DFT results

## K3CuO2 (P41212), temperature: 300
Boltzmann equation in PET-MAD, on a structure that the potential relaxed and DFT didn't results
mean relative phonon linewidth at room temperature (BTE, machine-learning potential): 8.50 %

## KVOBr4 (C2)
r²SCAN+rVV10 results
average atomic basin volume of potassium from Bader analysis: 20.4 Å^3
average atomic basin volume of vanadium from Bader analysis: 8.3 Å^3
average atomic basin volume of oxygen from Bader analysis: 14.7 Å^3
average atomic basin volume of bromine from Bader analysis: 34.4 Å^3